DFT results

With PBEsol, we obtain for InScSe2 (space group P63/mmc) (+2% biaxial strain parallel to (0001)) a lowest optical phonon frequency at Γ (imaginary shown as negative) of 41.36 1/cm.